{"compound": "Cr3TlTe3", "space_group": "#176", "method": "LDA", "conventional cell volume [Å³]": 308.9, "number of formula units Z": 2}
{"compound": "MgBiF6", "space_group": "#12", "method": "r²SCAN+D3(BJ)", "conventional cell volume [Å³]": 215.0, "number of atoms in the cell": 16, "volume per atom [Å³]": 13.44}